Calculated properties

We ran DFT-r2SCAN on Ga3Ni2Ru (space group #123) and found that its average DOS within approximately ±0.2 eV of the Fermi level is 0.349 states/eV per atom.

When SnTaTi2 (space group #131) (+2% biaxial strain in the (001) plane) is calculated with HLE17, the average DOS within approximately ±0.2 eV of the Fermi level is 1.828 states/eV per atom.

We ran DFT-PBEsol on Ru2HfSi2 (space group #139) (on the lattice of HfNi2Si2) and found that its average DOS within approximately ±0.2 eV of the Fermi level is 0.623 states/eV per atom, its unscreened plasma energy averaged over polarisation directions is 6.201 eV, its Drude ħω_p (ab-plane component) is 5.672 eV, its Drude plasma energy ħω_p along the c axis is 7.141 eV, its product of resistivity and electron mean free path, averaged over directions is 7.601 10⁻¹⁶ Ω m² and its (ρλ)_ab is 8.519 10⁻¹⁶ Ω m².

When CoZn (space group Pm-3m) is calculated with DFT-HSE06, the average DOS within approximately ±0.2 eV of the Fermi level is 0.273 states/eV per atom and the spin polarization around the Fermi energy is -17.16 %.

We ran DFT-HSE06 on NaCl-type HfC (+3% biaxial strain in the (111) plane, other dimensions held) and found that its average DOS within approximately ±0.2 eV of the Fermi level is 0.102 states/eV per atom, its E_strain is 41.02 meV atom⁻¹ and its average of the two in-plane principal stresses (tension taken as positive) is 16.55 GPa.

When Sn3AgNi3 (space group #8) is calculated with DFT-PBEsol, the average DOS within approximately ±0.2 eV of the Fermi level is 0.512 states/eV per atom.

When TaRu2Cu (space group I-4m2) is calculated with DFT-HSE06, the average DOS within approximately ±0.2 eV of the Fermi level is 0.666 states/eV per atom, the Fermi velocity averaged over the Fermi surface is 3.618 10⁵ m/s, the Hill shear modulus is 100.3 GPa, the E_VRH is 266.8 GPa, the elastic stiffness constant C11 is 335.2 GPa and the elastic stiffness constant C12 is 259.5 GPa.

When MoWHg2N4 (space group #187) is calculated with SCAN+rVV10, the average DOS within approximately ±0.2 eV of the Fermi level is 0.388 states/eV per atom.

We ran HISS+SOC on Y2OsPt3Si4 (space group P-4m2) (+1.2% biaxial strain in the (001) plane) and found that its average DOS within approximately ±0.2 eV of the Fermi level is 0.224 states/eV per atom.

When PdTe2 (space group Pnnm) (on the lattice of NiTe2) is calculated with DFT-HSE06, the average DOS within approximately ±0.2 eV of the Fermi level is 0.367 states/eV per atom.

When Sn2Cu2Pt (space group #187) is calculated with DFT-HSE06, the average DOS within approximately ±0.2 eV of the Fermi level is 0.223 states/eV per atom.

We ran OFR2 on CoAsS (space group #31) and found that its average DOS within approximately ±0.2 eV of the Fermi level is 0.055 states/eV per atom.

We ran DFT-PBEsol on Zn2Pt2IrNiTa2 (space group #21) (-1.6% biaxial strain in the (001) plane) and found that its average DOS within approximately ±0.2 eV of the Fermi level is 0.595 states/eV per atom, its E_strain is 9.984 meV atom⁻¹ and its average of the two in-plane principal stresses (tension taken as positive) is -6.994 GPa.

We ran vdW-DF-C09 on TiZrSe4 (space group #10) and found that its average DOS within approximately ±0.2 eV of the Fermi level is 0.156 states/eV per atom.

We ran DFT-r2SCAN on NiCoHfSi2 (space group #66) (+2.4% biaxial strain in the (001) plane) and found that its average DOS within approximately ±0.2 eV of the Fermi level is 0.568 states/eV per atom and its average of the two in-plane principal stresses (tension taken as positive) is 9.005 GPa.

When InSnSb (space group P3m1) is calculated with LAK, the average DOS within approximately ±0.2 eV of the Fermi level is 0.359 states/eV per atom and the Fermi velocity averaged over the Fermi surface is 7.407 10⁵ m/s.

When alpha-MoB (+1.5% shear strain between [110] and [001]) is calculated with DFT-r2SCAN, the average DOS within approximately ±0.2 eV of the Fermi level is 0.321 states/eV per atom, the E_strain is 1.636 meV atom⁻¹ and the σ_shear is 3.392 GPa.

We ran DFT-r2SCAN on Hf6CO2 (space group #162) and found that its average DOS within approximately ±0.2 eV of the Fermi level is 0.670 states/eV per atom, its Hill shear modulus is 84.68 GPa, its E_VRH is 219.6 GPa, its elastic stiffness constant C11 is 304.1 GPa, its elastic stiffness constant C12 is 121.3 GPa and its elastic stiffness constant C13 is 113.0 GPa.

We ran DFT-PBEsol on Au3Pt4 (space group #146) (on the lattice of Pt4Cu3) and found that its average DOS within approximately ±0.2 eV of the Fermi level is 0.786 states/eV per atom.

We ran r²SCAN+D3(BJ) on Ti2VC2 (space group R-3m) and found that its average DOS within approximately ±0.2 eV of the Fermi level is 0.733 states/eV per atom.

When PtHfSr (space group #129) is calculated with DFT-HSE06, the average DOS within approximately ±0.2 eV of the Fermi level is 0.719 states/eV per atom, the Hill shear modulus is 25.88 GPa, the E_VRH is 67.10 GPa, the elastic stiffness constant C11 is 119.5 GPa, the elastic stiffness constant C12 is 46.96 GPa and the elastic stiffness constant C13 is 36.25 GPa.

When ZnAu3La4 (space group #25) is calculated with DFT-HSE06, the average DOS within approximately ±0.2 eV of the Fermi level is 0.654 states/eV per atom.

We ran DFT-PBEsol on Pt4SiGe3 (space group #160) (on the lattice of Sn4SiGe3) (remark: doubtful: a control may not isolate what it is meant to, or may not be quite as described) and found that its average DOS within approximately ±0.2 eV of the Fermi level is 0.302 states/eV per atom.

We ran rev-vdW-DF2 on HfTe2 (space group #186) (+1.6% biaxial strain in the (0001) plane, other dimensions held) and found that its average DOS within approximately ±0.2 eV of the Fermi level is 0.274 states/eV per atom, its E_strain is 3.601 meV atom⁻¹ and its average of the two in-plane principal stresses (tension taken as positive) is 1.233 GPa.